Simulation summary

When SnS3 [P4/mmm] is calculated with vdW-DF3-opt1, the volume of the conventional unit cell (4 atoms) is 81.57 Å³.

When Au4K4S7Se [Imm2] is calculated with r2SCAN, the unit cell volume is 806.7 Å³ and the number of formula units Z is 2.

We ran PBE on PtMgSe2 [C2/m] and found that its conventional cell volume (8 atoms) is 173.3 Å³ and its volume per atom is 21.67 Å³.

When ClIrTe2 [Pca2_1] is calculated with r²SCAN+rVV10, the unit cell volume is 396.0 Å³ and the number of formula units Z is 4.